DFT results

Task: estimate the DFT-PBE result for In₂Li₂GeSe₆ (space group No. 9).
Answer: volume of the conventional unit cell (Z = 4) 1199 Å³

Task: estimate the r2SCAN+D4 result for Al4S4TeSe (space group Imm2).
Answer: volume of the conventional unit cell 493.5 Å³ and number of atoms in the cell 20

Q: What does DFT (r2SCAN) give for Rb2CdOF2 (space group Immm)?
A: The cell volume V is 241.4 Å³ and the number of atoms in the cell is 12.

Q: What does hybrid DFT (HSE06) give for BaGa4 (space group I4/mmm)?
A: The unit-cell volume (Z = 2) is 226.2 Å³ and the volume per atom is 22.62 Å³.

Task: estimate the optB86b-vdW result for hcp Sc (space group P63/mmc).
Answer: volume of the unit cell (2 atoms) 47.70 Å³ and volume per atom 23.85 Å³

Task: estimate the DFT-PBEsol result for Y2AgCuCl8 (space group P-4).
Answer: unit-cell volume (Z = 1) 312.4 Å³ and volume per atom 26.04 Å³

Task: estimate the DFT (r2SCAN) result for VMoGaC (space group P-3m1).
Answer: unit cell volume (Z = 2) 99.76 Å³

Q: What does DFT (r2SCAN) give for Co₃Se₄ (cobalt selenide) (space group No. 15)?
A: The volume of the conventional unit cell (28 atoms) is 472.4 Å³ and the volume per atom is 16.87 Å³.

Task: estimate the TM result for MgTa₃C (magnesium tantalum carbide) (space group No. 221).
Answer: unit cell volume (5 atoms) 79.73 Å³

Task: estimate the hybrid DFT (HSE06) result for RuGa₂ intermetallic (space group No. 70).
Answer: conventional cell volume 334.7 Å³ and number of formula units Z 8

Task: estimate the DFT-PBEsol result for Nb₂Zr₂Ca₂SrO₁₂ (space group No. 166).
Answer: cell volume (hexagonal axes, 57 atoms) 780.1 Å³ and volume per atom 13.69 Å³

Task: estimate the DFT (LDA) result for Ba₂N₃ (barium nitride) (space group No. 2).
Answer: cell volume 213.7 Å³ and number of atoms in the cell 10